First-principles data

r2SCAN0 run on stannite SnCdCu2Se4 [I-42m, No. 121] finished: unit-cell volume = 390.7 Å³, number of atoms in the cell = 16
DFT-r2SCAN run on Er [P63/mmc] (remark: not the ground state; doubtful) finished: unit-cell volume = 65.11 Å³, number of atoms in the cell = 2